With DFT (r2SCAN), we obtain for HfTi2C [R-3m] a reflectance (450 nm) of 45 %, a reflectance (550 nm) of 39 %, a reflectance (633 nm) of 41 % and a reflectance (650 nm) of 40 %.

With r²SCAN with spin–orbit coupling, we obtain for Ag2SeTe [Cm, no. 8] (remark: The undoped crystal's own electrons and holes change the coefficient by 10 μV/K or more up to 10²¹ per cm³ at 300 K, up to 10²¹ at 600 K and up to 10²¹ at 900 K, and the second set's often at heavier doping and lower temperature too. Those values, of which some even have their sign reversed, hang on the overlap, and on giving electrons and holes the same relaxation time. r2SCAN can close a real gap. HSE06 gives these bands no gap) a undoped conductivity over relaxation time (300 K) of 86 ×10¹⁸ per Ω m s, a undoped conductivity over relaxation time (600 K) of 86 ×10¹⁸ per Ω m s and a undoped conductivity over relaxation time (900 K) of 88 ×10¹⁸ per Ω m s.

Calculations on Sc3TaRu4 [I4/mmm] with DFT (r2SCAN) yield a bulk modulus of 183 GPa.

With DFT (r2SCAN), we obtain for Co4Ge6Mg [I-42m, no. 121] (remark: metallic, and in good metals electrons carry most of the heat) a bulk over shear modulus of 1.83, a longitudinal sound speed of 5.83 km/s, a transverse sound speed of 3.28 km/s, a mean sound speed of 3.65 km/s, a Debye temperature of 445 K and a minimum lattice thermal conductivity of 1.2 W/(m K).